Computed values

| formula | symmetry | method | result |
|---|---|---|---|
| HfMnCo4 | F-43m | DFT-r2SCAN | volume-normalized absorption cross section of a small nanosphere in water (400–700 nm) 14 μm²/μm³; volume-normalized absorption cross section of a small nanosphere in water (700–1350 nm) 3.8 μm²/μm³ |
| BaMg13 | No. 226 | DFT-r2SCAN | B0 34 GPa |